Task: estimate the DFT-PBEsol result for Sc2InN3 [Immm].
Answer: unit-cell volume (12 atoms) 140.0 Å³

Task: estimate the DFT-PBE result for ordered Ba0.5Ca0.5WO4 [I-4].
Answer: unit cell volume (24 atoms) 371.4 Å³